At the DFT-r2SCAN level, NbNiPd6 (Fmmm) shows a C44 of 100 GPa, a C55 of 43.8 GPa and a C66 of 103 GPa.

At the DFT-r2SCAN level, ScHf3 (Imm2) shows a C11 of 182 GPa, a C12 of 56.6 GPa, a C13 of 53.0 GPa, a C22 of 175 GPa, a C23 of 53.2 GPa and a C33 of 182 GPa.

According to r2SCAN+rVV10, Ba3OSe2 (C2/c) (T = 300 K) has a wavenumber below which modes carry 50% of the heat in a polycrystal with 100 nm grains of 35 cm-1 and a wavenumber below which modes carry 90% of the heat in a polycrystal with 100 nm grains of 271 cm-1.

At the DFT-r2SCAN level, Li2Mg2PdCuSn2 (P-4m2) shows a Pd 4d contribution to N(EF) in states per eV per Pd atom of 0.14, a Cu 3d contribution to N(EF) in states per eV per Cu atom of 0.068, a Sn 5s contribution to N(EF) in states per eV per Sn atom of 0.027 and a Sn 5p contribution to N(EF) in states per eV per Sn atom of 0.49.

According to DFT-r2SCAN, the (103) facet of BiZr2O2 (I4/mmm) has a surface energy γ of 0.94 J/m2.

At the DFT-r2SCAN level, Sr2Mg4InGa2AlN8 (P2/m) shows a bulk modulus K of 126 GPa.

According to r2SCAN + SOC, electron carriers in WMoO6 (R3m) has a maximum power factor divided by relaxation time at 300 K of 10 ×10¹⁰ W/(m K² s), a maximum power factor divided by relaxation time at 600 K of 37 ×10¹⁰ W/(m K² s) and a maximum power factor divided by relaxation time at 900 K of 64 ×10¹⁰ W/(m K² s).

According to DFT-PBEsol, RuRh2Zn (P4/mmm) has a lowest optical-branch frequency at the BZ center (negative for an imaginary mode) of 146.6 cm-1, an ab-plane electron-phonon resistivity at 300 K of 9.142 μΩ cm, a c-axis resistivity due to electron-phonon scattering at 300 K of 13.06 μΩ cm, a λep of 0.293 and an electron mean free path at 300 K of 9.830 nm.

According to DFT (LDA), Fe6BGe2 (P-62m) has a mean density of states in a window of roughly ±0.2 eV centred on EF of 0.743 states/eV per atom, a spin polarization near EF of -36.81 % and a largest atomic spin magnetic moment of 2.107 Bohr magnetons.

According to DFT-r2SCAN, Ba3ZrF10 (Cmcm) (temperature: 50) has a largest principal value of the r2SCAN BTE lattice thermal conductivity tensor at 50 K of 4.46 W/mK, an isotope-pure κph at T = 50 K, averaged over directions (BTE, r2SCAN) of 3.98 W/mK, a four-phonon contribution to the total scattering rate of heat-carrying phonons at 50 K (BTE, r2SCAN) of 9.9 %, a phonon mean free path at which the normalized cumulative κL reaches 0.5 (BTE with r2SCAN, T = 50 K) of 140.6 nm, a lattice thermal conductivity κa at 50 K from r2SCAN BTE calculations of 4.46 W/mK and a component of the lattice thermal conductivity tensor along b at 50 K (DFT-r2SCAN, BTE) of 3.16 W/mK.

At the DFT-r2SCAN level, CeCoGe2 (Cmcm) shows an average Bader charge of Ce of 1.50 e, an average Bader charge of Co of -0.42 e and an average Bader charge of Ge of -0.54 e.

At the r2SCAN+U level, BaMnMoO6 (P312) shows a zz component of the Ba electric-field-gradient tensor in its principal axis system of -9.27 ×10²¹ V/m², an electric field gradient asymmetry η at the barium nucleus of 0.00, an absolute value of the nuclear quadrupole coupling constant of barium of 52.9 MHz, a highest Ba NQR frequency of 26.5 MHz, a zz component of the Mn electric-field-gradient tensor in its principal axis system of -0.089 ×10²¹ V/m² and an electric field gradient asymmetry η at the manganese nucleus of 0.00.

At the DFT-r2SCAN level, AcAuAsH (P3m1) shows a calculated SOC-corrected minimum direct gap of 0.55 eV.

According to r2SCAN+rVV10, SrCaTeSe (R3m) (T = 300 K) has a median free path of the heat carriers of 26 nm, a median vg of heat-carrying phonons of 2.0 km s⁻¹ and a κ-weighted median phonon relaxation time of 13 ps.

According to DFT-r2SCAN, Hf2TaNbGe2 (Immm) has a Hf 5d contribution to N(EF) in states per eV per Hf atom of 0.45, a Ta 5d contribution to N(EF) in states per eV per Ta atom of 0.53, a Nb 4d contribution to N(EF) in states per eV per Nb atom of 0.46, a Ge 4s contribution to N(EF) in states per eV per Ge atom of 0.004 and a Ge 4p contribution to N(EF) in states per eV per Ge atom of 0.099.

At the r2SCAN+U level, LiBaVF6 (C2) shows a ΔE to next VB (same spin) of 0.00 eV.

At the DFT-r2SCAN level, Zr8C3O2 (C2/m) shows a zz component of the O electric-field-gradient tensor in its principal axis system of -1.81 ×10²¹ V/m², an electric field gradient asymmetry η at the oxygen nucleus of 0.86, an absolute value of the nuclear quadrupole coupling constant of oxygen of 1.12 MHz and a highest O NQR frequency of 0.303 MHz.

According to DFT-r2SCAN, MgTiRuSn (F-43m) has a magnetic moment per atom of 0.00 Bohr magnetons per atom.

According to DFT-r2SCAN, MgNiGe2 (Cmcm) has a plasma frequency of 5.25 eV, a Fermi velocity vF (rms) of 7.25 ×10⁵ m/s, a ρ0 × λ of 13.9 ×10⁻¹⁶ Ω m², a lowest free-carrier plasma energy of 4.79 eV, a Drude plasma energy (maximum over directions) of 5.54 eV and a resistivity–mean free path product along the best axis of 12.3 ×10⁻¹⁶ Ω m².

According to DFT-r2SCAN, D022 NbAl3 (I4/mmm) (-2.4% biaxial strain in the (110) plane) has a lattice strain perpendicular to the (110) planes of 0.677 %.

Measurements on BaF2 (Fm-3m) find a bulk modulus of 57.8 GPa (frankdicksonite, single crystal, 298 K, adiabatic). According to PET-OMAD, Reuss's bound at 300 K, on a structure that the potential relaxed and DFT didn't, cubic barium difluoride (Fm-3m) has a bulk modulus K of 50 GPa.

According to DFT-r2SCAN, LiSrRu2O8 (C2/m) has a zz component of the Li electric-field-gradient tensor in its principal axis system of -0.06 ×10²¹ V/m², an electric field gradient asymmetry η at the lithium nucleus of 0.54, an absolute value of the nuclear quadrupole coupling constant of lithium of 0.062 MHz, a highest Li NQR frequency of 0.033 MHz, a zz component of the Sr electric-field-gradient tensor in its principal axis system of -8.65 ×10²¹ V/m² and an electric field gradient asymmetry η at the strontium nucleus of 0.31.

According to DFT-r2SCAN, Sc6MnCu5 (Immm) has a heat of formation of -0.21 eV per atom.

At the DFT-r2SCAN level, Y4Fe2InGe4 (C2/m) shows an elastic shear modulus of 56.3 GPa, an E of 139 GPa, a negative ratio of transverse to axial strain of 0.23, a density of 6.45 g/cm³, a bulk modulus (K) of 85.6 GPa and an A^U of 0.71.